DFT results

Crystal	Space group	System	Functional	Result
La3PuS4	C2/m	-	r²SCAN	energy above hull (E_hull) 6 meV per atom; cohesive energy per atom 5.72 eV/atom; DOS at the Fermi level 0.58 per eV per atom; γ_band 10.96 mJ/(mol K²); theoretical density 6.59 g/cc; SOC-corrected formation energy -2.349 eV/atom
tetragonal SmRh2Si2 (samarium rhodium silicide)	I4/mmm	-	r²SCAN	energy above hull (E_hull) 0.0 meV per atom; DOS at the Fermi level 0.45 per eV per atom; γ_band 5.35 mJ/(mol K²); theoretical density 8.24 g/cc
orthorhombic In2SiF6	Fmmm	-	r2SCAN+rVV10	Cv(50 K) 66.6 J/(mol K); Cv(100 K) 102.6 J/(mol K); Cv(200 K) 152.1 J/(mol K); Cv(298 K) 180.9 J/(mol K); Cv(600 K) 210.6 J/(mol K); Cv(1000 K) 219.6 J/(mol K)
tetragonal BaNb5O8 (barium niobium oxide)	P4/m	+0.75% biaxial strain in the (001) plane	PBEsol+DMFT	Sommerfeld coefficient 5.39 mJ/(mol K²)
hexagonal Mg2Ru12P7 (magnesium ruthenium phosphide)	P-6	-	r²SCAN	energy above hull (E_hull) 7 meV per atom; cohesive energy per atom 5.46 eV/atom; DOS at the Fermi level 0.39 per eV per atom; γ_band 19.1 mJ/(mol K²); theoretical density 8.45 g/cc
orthorhombic Zr7Co2Pt2 intermetallic	Imm2	-	r²SCAN	energy above hull (E_hull) 98 meV per atom; cohesive energy per atom 5.99 eV/atom; DOS at the Fermi level 0.97 per eV per atom; γ_band 25.1 mJ/(mol K²); theoretical density 8.81 g/cc; SOC-corrected formation energy -0.470 eV/atom
β-tellurium trioxide (TeO3)	-	at 4 GPa	PBEsol	min. optical phonon freq. at Γ (imag. as negative) 200.5 cm-1; mean linear thermal expansivity at room temperature 6.981 ppm/°C; in-plane (⊥ c) coefficient of linear thermal expansion at room temperature 7.620 ppm/°C; linear thermal expansion coefficient parallel to the c axis at room temperature 5.703 ppm/°C; overall Grueneisen parameter (T = 300 K) 0.888; Cp at room temperature 72.04 J/(mol K)
tetragonal MnCo2PtN (manganese cobalt platinum nitride)	P4/mmm	-	r²SCAN	energy above hull (E_hull) 40 meV per atom; cohesive energy per atom 4.91 eV/atom; DOS at the Fermi level 0.52 per eV per atom; γ_band 6.10 mJ/(mol K²); theoretical density 11.17 g/cc; SOC-corrected formation energy -0.270 eV/atom
rhombohedral MnSnS2 (manganese tin sulfide)	R-3m	-	r²SCAN	energy above hull (E_hull) 195 meV per atom; cohesive energy per atom 3.71 eV/atom; DOS at the Fermi level 0.45 per eV per atom; γ_band 4.24 mJ/(mol K²); theoretical density 4.63 g/cc; SOC-corrected formation energy -0.606 eV/atom
orthorhombic Ti2NiSi2 (titanium nickel silicide)	Immm	-	r2SCAN, harmonic	first phonon band gap edge ratio from r2SCAN (upper/lower, 1 when there is no gap) 1.04; r2SCAN zero-point vibrational energy 50.5 meV per atom; phonon entropy at 298 K calculated with r2SCAN 111.5 J/(mol K); CV per unit volume at 298 K (r²SCAN, harmonic) 2.571 MJ/(m³·K)
monoclinic La3Ag2Sn4 intermetallic	C2/m	-	r²SCAN	energy above hull (E_hull) 22 meV per atom; cohesive energy per atom 4.11 eV/atom; DOS at the Fermi level 0.36 per eV per atom; γ_band 7.65 mJ/(mol K²); theoretical density 7.40 g/cc; SOC-corrected formation energy -0.714 eV/atom
orthorhombic W3CrB4 (tungsten chromium boride)	Amm2	-	r²SCAN	energy above hull (E_hull) 0.0 meV per atom; cohesive energy per atom 6.91 eV/atom; DOS at the Fermi level 0.39 per eV per atom; γ_band 7.44 mJ/(mol K²); theoretical density 13.44 g/cc; SOC-corrected formation energy -0.375 eV/atom